DFT results

Crystal	Symmetry	Functional	Result
monoclinic La3CuSn3	C2/m, No. 12	DFT (r2SCAN)	energy above the convex hull 33 meV atom⁻¹; cohesive energy (E_coh) 4.42 eV/atom; DOS at the Fermi level 0.46 per eV per atom; Sommerfeld constant without mass enhancement 7.49 mJ/(mol K²); D_calc 6.89 g/cm³; formation energy E_f calculated with spin–orbit coupling (SOC) -0.782 eV/atom
Ca4AuN2	Cmcm	DFT (r2SCAN)	energy above the convex hull 83 meV atom⁻¹; cohesive energy (E_coh) 3.89 eV/atom; DOS at the Fermi level 0.25 per eV per atom; Sommerfeld constant without mass enhancement 4.20 mJ/(mol K²); D_calc 4.52 g/cm³; formation energy E_f calculated with spin–orbit coupling (SOC) -0.841 eV/atom
Zr3Ru2Ir	P4/mmm	DFT (r2SCAN)	energy above the convex hull 37 meV atom⁻¹; cohesive energy (E_coh) 6.90 eV/atom; DOS at the Fermi level 0.43 per eV per atom; Sommerfeld constant without mass enhancement 6.12 mJ/(mol K²); D_calc 10.58 g/cm³; formation energy E_f calculated with spin–orbit coupling (SOC) -0.764 eV/atom
Ba2As2Se5	Cc	r2SCAN+rVV10	energy above the convex hull 109 meV atom⁻¹; cohesive energy (E_coh) 3.79 eV/atom; DOS at the Fermi level 0.23 per eV per atom; Sommerfeld constant without mass enhancement 4.95 mJ/(mol K²); D_calc 4.76 g/cm³
orthorhombic SrCa2Zn2	Cmmm, No. 65	DFT (r2SCAN)	energy above the convex hull 11 meV atom⁻¹; cohesive energy (E_coh) 1.97 eV/atom; DOS at the Fermi level 0.78 per eV per atom; Sommerfeld constant without mass enhancement 9.20 mJ/(mol K²); D_calc 3.12 g/cm³
tetragonal CeAg2Ge2	I4/mmm, No. 139	DFT (r2SCAN)	energy above the convex hull 0.0 meV atom⁻¹; cohesive energy (E_coh) 3.95 eV/atom; DOS at the Fermi level 0.28 per eV per atom; Sommerfeld constant without mass enhancement 3.30 mJ/(mol K²); D_calc 8.12 g/cm³
rhombohedral Ni2CuSi4	R-3m, No. 166	DFT (r2SCAN)	energy above the convex hull 31 meV atom⁻¹; cohesive energy (E_coh) 4.83 eV/atom; DOS at the Fermi level 0.23 per eV per atom; Sommerfeld constant without mass enhancement 3.85 mJ/(mol K²); D_calc 5.28 g/cm³
NiAg2Au8	C2/m	DFT (r2SCAN)	energy above the convex hull 47 meV atom⁻¹; cohesive energy (E_coh) 3.43 eV/atom; DOS at the Fermi level 0.37 per eV per atom; Sommerfeld constant without mass enhancement 9.7 mJ/(mol K²); D_calc 16.57 g/cm³; formation energy E_f calculated with spin–orbit coupling (SOC) -0.001 eV/atom
rhombohedral CaMn2PuO6	R3, No. 146	r2SCAN+U	energy above the convex hull 107 meV atom⁻¹; DOS at the Fermi level 0.46 per eV per atom; Sommerfeld constant without mass enhancement 10.8 mJ/(mol K²); D_calc 7.23 g/cm³; formation energy E_f calculated with spin–orbit coupling (SOC) -2.733 eV/atom
monoclinic MnPd3Pt4	C2/m, No. 12	DFT (r2SCAN)	energy above the convex hull 26 meV atom⁻¹; cohesive energy (E_coh) 5.03 eV/atom; DOS at the Fermi level 1.36 per eV per atom; Sommerfeld constant without mass enhancement 25.76 mJ/(mol K²); D_calc 15.97 g/cm³; formation energy E_f calculated with spin–orbit coupling (SOC) -0.242 eV/atom
trigonal LiCmCu2P2	P-3m1, No. 164	DFT (r2SCAN)	energy above the convex hull 0.0 meV atom⁻¹; cohesive energy (E_coh) 4.18 eV/atom; DOS at the Fermi level 0.05 per eV per atom; Sommerfeld constant without mass enhancement 0.13 ×10⁻⁴ k_B/K per atom; D_calc 8.02 g/cm³; net magnetic moment 7 μB per formula unit
orthorhombic Mg3Zn6Ga5	Pmmn, No. 59	DFT (r2SCAN)	energy above the convex hull 41 meV atom⁻¹; cohesive energy (E_coh) 2.08 eV/atom; DOS at the Fermi level 0.21 per eV per atom; Sommerfeld constant without mass enhancement 7.0 mJ/(mol K²); D_calc 5.70 g/cm³
cubic Ba4CaNb3O12	Im-3m, No. 229	DFT (r2SCAN)	energy above the convex hull 35 meV atom⁻¹; cohesive energy (E_coh) 6.36 eV/atom; DOS at the Fermi level 0.24 per eV per atom; Sommerfeld constant without mass enhancement 11.6 mJ/(mol K²); D_calc 6.10 g/cm³
tetragonal Ti5TaIn2	I4/mmm, No. 139	DFT (r2SCAN)	energy above the convex hull 20 meV atom⁻¹; cohesive energy (E_coh) 4.69 eV/atom; DOS at the Fermi level 0.70 per eV per atom; Sommerfeld constant without mass enhancement 13.20 mJ/(mol K²); D_calc 7.37 g/cm³; formation energy E_f calculated with spin–orbit coupling (SOC) -0.171 eV/atom
monoclinic Sr6Cu2Sn7	C2/m, No. 12	DFT (r2SCAN)	energy above the convex hull 33 meV atom⁻¹; cohesive energy (E_coh) 3.38 eV/atom; DOS at the Fermi level 0.37 per eV per atom; Sommerfeld constant without mass enhancement 13.1 mJ/(mol K²); D_calc 5.47 g/cm³; formation energy E_f calculated with spin–orbit coupling (SOC) -0.624 eV/atom
TiFeSn	Pnma	DFT (r2SCAN)	energy above the convex hull 66 meV atom⁻¹; cohesive energy (E_coh) 4.38 eV/atom; DOS at the Fermi level 0.40 per eV per atom; Sommerfeld constant without mass enhancement 2.79 mJ/(mol K²); D_calc 7.35 g/cm³; formation energy E_f calculated with spin–orbit coupling (SOC) -0.179 eV/atom